Computed values

Crystal & Space group & Method & Result \\
\hline
orthorhombic CaRh$_{2}$PtB$_{2}$ & Cmmm & r2SCAN & solar absorptance of a flat surface 42 %; LSPR quality factor −ε′/ε″ (λ = 800 nm) 0.07; R at 800 nm 57 %; visible light transmittance of a film 10 nm thick 31 %; polarised reflectance contrast ΔR at 800 nm 22 points \\
α-MoB$_{2}$ & P6/mmm & r2SCAN & solar absorptance of a flat surface 22 %; LSPR quality factor −ε′/ε″ (λ = 450 nm) 0.92; R at 450 nm 69 %; polarised reflectance contrast ΔR at 450 nm 0 points \\
cubic Cu$_{7}$Al & Fm$\bar{3}$m & r2SCAN & solar absorptance of a flat surface 21 %; LSPR quality factor −ε′/ε″ (λ = 800 nm) 4.02; R at 800 nm 91 %; visible light transmittance of a film 10 nm thick 41 %; polarised reflectance contrast ΔR at 800 nm 0 points \\
rhombohedral Li$_{12}$Zn$_{3}$Al$_{3}$Sn$_{2}$ & R3m & r2SCAN & solar absorptance of a flat surface 38 %; LSPR quality factor −ε′/ε″ (λ = 800 nm) 1.24; R at 800 nm 71 %; visible light transmittance of a film 10 nm thick 50 %; polarised reflectance contrast ΔR at 800 nm 7 points \\
PdGa & Pm-3m & r2SCAN & solar absorptance of a flat surface 31 %; LSPR quality factor −ε′/ε″ (λ = 633 nm) 0.80; R at 633 nm 62 %; visible light transmittance of a film 10 nm thick 41 %; polarised reflectance contrast ΔR at 633 nm 0 points; ⟨ε$_{2}$^inter⟩ (λ = 800–2500 nm) 18.4 \\
Heusler LuNi2Sn & Fm-3m & r2SCAN & solar absorptance of a flat surface 46 %; LSPR quality factor −ε′/ε″ (λ = 633 nm) 0.34; R at 633 nm 59 %; visible light transmittance of a film 10 nm thick 35 %; polarised reflectance contrast ΔR at 633 nm 0 points; ⟨ε$_{2}$^inter⟩ (λ = 800–2500 nm) 28.0 \\
orthorhombic Mg$_{2}$Cd & Pnma & r2SCAN & solar absorptance of a flat surface 17 %; LSPR quality factor −ε′/ε″ (λ = 250 nm) 5.81; R at 250 nm 88 %; visible light transmittance of a film 10 nm thick 15 %; polarised reflectance contrast ΔR at 250 nm 2 points \\
hexagonal MgNiN & P$\bar{6}$m2 & r²SCAN+rVV10 & solar absorptance of a flat surface 57 %; LSPR quality factor −ε′/ε″ (λ = 633 nm) 0.00; R at 633 nm 35 % \\